First-principles data

Mg2CoNiIr2 in Ama2 | r²SCAN | energy of formation -0.26 eV/atom
Sr₂PbSb₂ in #36 | PBEsol (remark: without LO-TO splitting) | top optical phonon 146 cm-1
FeAlO4 in P21/c | HSE12s (remark: not the ground state) | volume 8.9 Å³/atom
DyRh₃Si₂ in #191 | r²SCAN (remark: metallic, and in good metals electrons carry most of the heat) | bulk over shear modulus 1.74 | longitudinal sound speed 6.07 km/s | transverse sound speed 3.47 km/s | mean sound speed 3.85 km/s | Debye temperature 457 K | minimum lattice thermal conductivity 1.1 W/(m K)